formula & space group & case & functional & result \\
\hline
NaSrGaF$_6$ & P2$_1$2$_1$2$_1$ & - & r²SCAN with the gap of HSE06, with independent particles & film extinction coefficient at 193 nm 0.00; 193 nm refractive index (RI) of the film 1.47 \\
GeAt4O12 & P-1 & interstitial O, in equilibrium with the phases into which the crystal would decompose & r²SCAN with HSE06 band edges & midgap formation energy 1.67 eV \\
MoNb$_4$CN$_4$ & P3m1 & - & MACE-MPA-0 (machine-learned potential) & single-crystal elastic constant C44 96.36 GPa; ν$_H$ 0.335; polycrystalline longitudinal sound velocity 8.166 km s⁻¹; isotropic aggregate V$_S$ 4.069 km s⁻¹; Θ$_D$ (elastic) 613.3 K \\
BaSm$_2$O$_4$ & Pnma & T/K = 300 & r²SCAN & phonon thermal conductivity 3.9 W m-1 K-1; k$_L$ (no isotope scattering) 4.0 W m-1 K-1; lattice thermal conductivity including grain-boundary scattering (100 nm grains) 2.9 W m-1 K-1; lattice heat diffusivity 1.8 mm²/s; ρc_v 2.16 MJ/(m³ K); heat-capacity-weighted anharmonic linewidth (% of frequency) 2.9 \\